## junction between BaSnO₃ and SrHfO₃ (substrate: SrHfO₃(001))
a dielectric-dependent hybrid+SOC results
remark: this method failed a lab check: barrier for electrons
electron barrier from the first layer into the second: 3.248 eV

## Sr₂InSn₅ (Immm, orthorhombic), 119Sn nuclear gamma resonance (NGR) spectrum
r2SCAN results
mean isomer shift against CaSnO3 or SnO2: 2.36 mm/s

## Ta₂Sb₂S₇ (Imm2, orthorhombic), H interstitial (Hᵢ), in the growth environment that most promotes this defect
r²SCAN+rVV10 with HSE06 band edges results
remark: further charges may be stable
formation energy with Fermi level in mid gap: 0.89 eV

## Sc₃Rh₂Pt (P4/mmm, tetragonal)
rev-vdW-DF2 results
volume: 17 Å³/atom

## KSc₂InS₄ (P6̄m2, hexagonal)
r²SCAN shifted to the HSE06 gap results
refractive index at long wavelengths: 2.62
electronic permittivity: 6.86
refractive index at 589 nm: 2.89
birefringence at long wavelengths: 0.011
birefringence at 589 nm: 0.033
onset of direct absorption at 1 per μm: 2.89 eV

## TiBi2 (Fddd), dilute Cu solute
r2SCAN results
remark: it replaces Ti; with a chemical potential of -0.48 eV for the replaced atom
heat of solution from its element: 1.10 eV

## LiBSe₂ (I4̄2d, tetragonal)
r2SCAN results
calculated least direct gap: 2.42 eV

## Ag2MgSiSe4 (I-42m)
r2SCAN results
bulk modulus: 54 GPa

## Rb4AlGa3Si2Ge2 (Imm2), +0.8% uniaxial strain along [001]
r2SCAN results
lowest optical phonon at the zone centre (negative if imaginary): 46.34 cm⁻¹

## Cs2Sr2PuO6 (C2/m)
r2SCAN results
hole mass (along b): 17 m_e
hole mass (at 9° from the normal to the ab plane): 35 m_e
hole mass (at 9° from a): 39 m_e

## Mn₂IrBr₈ (C2/m, monoclinic)
r²SCAN+U+rVV10 results
calculated whole band gap of the insulating spin: 2.42 eV

## TaV₅Ir₂ (P4̄m2, tetragonal)
r2SCAN results
states at the Fermi level: 0.47 per eV per atom

## cubic boron nitride, defect pair of a S dopant on a N site and a S dopant on a N site (S_N–S_N)
HSE06 results
binding energy (positive if they attract) (Fermi level at the valence band's top): -0.73 eV
binding energy (positive if they attract) (Fermi level at mid-gap): -0.73 eV
binding energy (positive if they attract) (Fermi level at the conduction band's bottom): 0.57 eV
binding energy (positive if they attract) (between neutral defects): 0.57 eV

## interstitial O at the CoSi₂(001)/Si₀.₅Ge₀.₅(001) interface, 0.81×10¹⁴ atoms/cm²
r2SCAN results
remark: an idealized interface; this method failed its lab check
shift of the electron barrier (doped less clean): 0.03 eV

## MnFeNi2B4 (Pmm2)
r2SCAN results
remark: the magnetic order is undecided
net magnetic moment: 0.0 μB/atom

## LuZnSn2 (P4/nmm)
r2SCAN results
resistivity times mean free path along worst axis: 20.1 ×10⁻¹⁶ Ω m²

## Ti₄Os₅Ge (P2₁/m, monoclinic), (100) face
r2SCAN results
work function: 3.4 eV

## rock-salt NdTe (100) on tetragonal TaP (001), coincidence cell 4
r²SCAN+rVV10 results
shortest distance across: 3.13 Å
contact potential: -1.68 eV

## As2S3O12 (P21/c), (010) surface, ending in O (out of AsO3) over SO (out of SO4), O (out of SO3), AsO2 (out of AsO3), half a plane of As2O2, O (out of AsO3), SO, SO2 (out of SO3), 3 O (out of SO4), SO4, SO3, SO, AsO2 (out of AsO3) and As2O2
r²SCAN+rVV10 results
outer atoms move out from slab middle (O): -0.09 Å

## CsNb(PO₄)₂ (C2/m, monoclinic)
r2SCAN results
electron Frohlich coupling: 5.19
electron polaron binding: 345 meV
hole Frohlich coupling: 9.51
mean longitudinal polar phonon: 66 meV

## Ge₂SiAs₃ (C2/m, monoclinic), O dopant on an As site (O_As), 4i site, fractional coordinates 0.34, 0, 0.33, growth regime where this defect forms most readily
r²SCAN+rVV10 with HSE06 band edges results
formation energy with Fermi level in mid gap: 2.84 eV

## bismuth sulphide (R3̄c, rhombohedral)
r²SCAN+rVV10 and r²SCAN results
mean longitudinal polar phonon: 30 meV

## Mn2Pd6Sn (P-1), 119Sn Mössbauer spectrum
r2SCAN results
isomer shift against CaSnO3 or SnO2 (Sn): 1.44 mm/s
quadrupole splitting (Sn): 0.34 mm/s
field gradient Vzz (Sn): -3.94 ×10²¹ V/m²
field gradient's asymmetry (Sn): 0.54

## Ag5Cu3 (P2/m)
HISS results
calculated band gap: 0.0 eV